intermetallic Sr2Au3InGa4 (#115) by r2SCAN → width of the energy range where the principal components of Re ε differ in sign 0.00 eV, absorptive part ε2 of the interband dielectric function averaged from 800 to 2500 nm 31
CdInAsS (R3m) by HSE06 → me* 0.08 m_0
LiPo4Te3 (#71) by r2SCAN → lowest plasma energy ħω_p over all polarisations 6.49 eV, middle principal plasma frequency normalised by the highest 0.95, solar absorptance αs (flat surface) 12 %, T_vis (daylight, 10 nm thick film) 28 %, localised surface plasmon Q factor (−ε1/ε2) for 633 nm light 2.44, reflectance (633 nm) 89 %
intermetallic Sc3NiZn8 (#160) by r2SCAN → Re(ε) at 633 nm -8.0, imaginary part of the dielectric function at 633 nm 20
Cu3AsS4 (#121), sulfur vacancy, optimal growth conditions for forming the defect by r2SCAN with HSE06 band edges (remark: further charges may be stable) → energy of formation for net charge 0 with the electron chemical potential at the VBM 0.92 eV
ordered AgAlSe1.5S0.5 (#5), cobalt on the aluminum site by r2SCAN with HSE06 band edges (remark: further charges may be stable) → acceptor level (0/-) above Ev 0.98 eV, acceptor level (0/-) below Ec 1.52 eV
monoclinic HfO2 (P21/c), Sr on Hf's site next to W on Hf's site by HSE06 (remark: the host may rearrange around Sr_Hf–W_Hf(+2)) → net spin magnetic moment ms at defect charge +2 0 μB
intermetallic Fe2Pt6Au (#12) by r2SCAN → Fe 3d PDOS per atom integrated over occupied states 6.4, mean energy of the filled iron 3d states measured from the Fermi level -3.87 eV, Pt 5d PDOS per atom integrated over occupied states 9.0, mean energy of the filled platinum 5d states measured from the Fermi level -3.43 eV, Au 5d PDOS per atom integrated over occupied states 9.7, mean energy of the filled gold 5d states measured from the Fermi level -4.84 eV
Cu2Hg0.5Mn0.5SiS4 (Pmn21), random alloy by r2SCAN → mean nearest-neighbour Hg–S distance 2.56 Å, mean nearest-neighbour Mn–S distance 2.44 Å
pyrite-type PtP2 (Pa-3), S on P's site by r2SCAN with HSE06 band edges (remark: further charges may be stable) → donor level (+/0) above Ev 1.51 eV, donor level (+/0) below Ec 0.17 eV
ordered GaAs0.2Sb0.8 (#82), (110) biaxial strain, ε = +1.5% by PBEsol → elastic strain energy 3.417 meV atom⁻¹, average in-plane stress (tensile positive) 1.433 GPa
monoclinic MnSb2S4 by Boltzmann equation in r2SCAN+rVV10 (remark: without scattering by spins) → average lattice thermal conductivity at 300 K (r2SCAN+rVV10) 1.97 W/m-K
cesium potassium gold oxide (CsK2AuO) (#123) by r2SCAN+rVV10 → DOS at EF with SOC 0.06 per eV per atom
intermetallic Mg2Ag5Zn2 (#187) by r2SCAN → Re(ε) at 633 nm -21, imaginary part of the dielectric function at 633 nm 14
Ca2Ru3O8 (C2/m) by r2SCAN shifted to the HSE06 gap → n∞ 2.54, high-frequency dielectric constant 6.46, index of refraction n for 589 nm light 4.18, static electronic birefringence 0.607, Δn at 589 nm 3.691, lowest photon energy with direct absorption coefficient α_dir ≥ 1 μm⁻¹ 1.86 eV
interface of Si0.125Ge0.875 with Si0.25Ge0.75 (substrate: Ge(001)) by HSE06 + spin-orbit coupling → band offset CBM(Si0.25Ge0.75) − CBM(Si0.125Ge0.875) -0.095 eV, band offset VBM(Si0.125Ge0.875) − VBM(Si0.25Ge0.75) 0.071 eV, theoretical Eg(Si0.125Ge0.875) 0.811 eV, theoretical Eg(Si0.25Ge0.75) 0.788 eV
ordered Sr3SbAs0.5P0.5 (#14) by r2SCAN+rVV10 and r2SCAN → ⟨ħω_LO⟩ 16 meV
Ba5Bi2OTe (#123) by PBEsol → harmonic mean of the directional hole effective masses 0.155 m_0, G_VRH 19.11 GPa, Young's modulus E in the Hill approximation 48.30 GPa, second-order elastic constant C11 66.71 GPa, second-order elastic constant C12 20.96 GPa
lead titanium oxide (PbTi3O7) (#11) by r2SCAN → energy above the convex hull 0.0 meV atom⁻¹, cohesive energy per atom 6.32 eV/atom, theoretical density 5.74 g/cm³, formation energy with SOC -2.949 eV/atom; vs experiment: density 5.79 g/cm³ (monoclinic)
bismuth gold fluoride (Bi2Au5F21) (#2) by r2SCAN → F 2p PDOS per atom integrated over occupied states 5.6, occupied F 2p band centre relative to the VBM -2.89 eV
interface between Al(001) and BeO(10−10) by r2SCAN+rVV10 (remark: this method failed a lab check: a work of adhesion's change between two substrates) → W_sep 0.47 J m⁻², metal–substrate work of adhesion Wa (not exceeding 2σ_metal) 0.47 J m⁻², contact angle θ 127 degrees
intermetallic La4RuSn3 (#25) by r2SCAN (remark: metallic, and in good metals electrons carry most of the heat) → ratio of bulk to shear moduli (K/G) 2.07, longitudinal acoustic velocity 3.66 km s⁻¹, transverse speed of sound 1.98 km s⁻¹, average elastic wave velocity vm 2.21 km s⁻¹, T_Debye 211 K, amorphous limit of the lattice thermal conductivity 0.44 W/m-K
Mg4Ni2SiO8 (#139) by r2SCAN+U → maximum local moment m_max 1.65 μB, saturation magnetization 0.00 T, energy advantage of parallel spin alignment over the best alternative arrangement -117 meV per magnetic atom
Ba2Y(CO3)2F3 (#60), sulfur on the fluorine site, 8d (0.09, 0.15, 0.58), at the defect's most favourable chemical potentials by r2SCAN with HSE06 band edges (remark: further charges may be stable) → energy of formation for net charge 0 with the electron chemical potential at the VBM 2.41 eV, energy of formation for net charge -1 with the electron chemical potential at the VBM 5.15 eV
magnesium zirconium niobium nitride (Mg3Zr2NbN6) (#12) by r2SCAN → elastic stiffness constant C11 329 GPa, elastic stiffness constant C12 112 GPa, elastic stiffness constant C13 133 GPa, elastic stiffness constant C22 454 GPa, elastic stiffness constant C23 73.5 GPa, elastic stiffness constant C33 390 GPa
intermetallic Mo4Ru5Al (#123) by vdW-DF-cx → mean density of states in a window of roughly ±0.2 eV centred on EF 0.975 states/eV per atom
LaCo2B2C (#139) by r2SCAN → total magnetic moment per atom 0.00 μB per atom
barium gadolinium molybdenum oxide (Ba2GdMoO6) (#12), (010) slab, O-terminated, with 2 Ba beneath, from the bulk band edges by r2SCAN+U → surface EA 1.58 eV
gallium chromium vanadium oxide (Ga2CrVO6) (#146), absolute temperature 600 K by r2SCAN+U → upper cut-off frequency enclosing 50% of the integrated spectral thermal conductivity κ(ω) 87 cm⁻¹, upper cut-off frequency enclosing 90% of the integrated spectral thermal conductivity κ(ω) 273 cm⁻¹
Y3InO (Ama2) by r2SCAN+rVV10 → width of the energy range where the principal components of Re ε differ in sign 0.00 eV, absorptive part ε2 of the interband dielectric function averaged from 800 to 2500 nm 32
Bi2Se2S (#62) by strained cells' levels (r2SCAN, without spin-orbit coupling) → deformation potential E_def of the valence band 1.7 eV
interface between crystalline Zr3MoN4 and Al2O3 by r2SCAN with HSE06 band edges (remark: a learned potential made the glass; doubtful) → barrier height ΦBp 5.21 eV